Crystal & Space group & Method & Result \\
\hline
rhombohedral Ta$_2$InC & R3m & HSE06 & unit cell volume (hexagonal axes, 12 atoms) 184.7 Å³ \\
orthorhombic TlF & Cmcm & r2SCAN+rVV10 & volume of the unit cell 492.2 Å³; number of formula units Z 12; volume per atom 20.51 Å³ \\
W2SSe3 & P-3m1 & LDA & cell volume 226.8 Å³; number of formula units Z 2; volume per atom 18.90 Å³ \\
rhombohedral Mg$_2$PdCu$_3$ & R$\bar{3}$m & r²SCAN & cell volume V (hexagonal axes, Z = 3) 264.6 Å³ \\
orthorhombic YSI & Pmmn & r2SCAN+rVV10 & volume of the conventional unit cell 204.2 Å³; number of atoms in the cell 6 \\
trigonal Sc$_3$Mg$_7$N$_2$ & P$\bar{3}$m1 & r²SCAN & conventional cell volume (12 atoms) 229.7 Å³ \\
CuAu-ordered GaAlN$_2$ & - & LDA & unit cell volume 42.74 Å³; number of formula units Z 1 \\
orthorhombic Cs$_2$MoTc$_2$As$_3$ & Amm2 & r2SCAN+rVV10 & volume of the conventional unit cell 863.4 Å³; number of atoms in the cell 32 \\
Si & Pm-3m & r²SCAN & unit cell volume (1 atom) 16.05 Å³; volume per atom 16.05 Å³ \\
NaBaH3 & Pm-3m & r2SCAN+rVV10 & unit cell volume 75.45 Å³; number of formula units Z 1; volume per atom 15.09 Å³ \\
face-centered cubic Zr & - & PBEsol & conventional cell volume (4 atoms) 88.90 Å³ \\
tetragonal Ba$_2$InO$_3$F & P4/nmm & r²SCAN & unit cell volume (Z = 2) 243.3 Å³ \\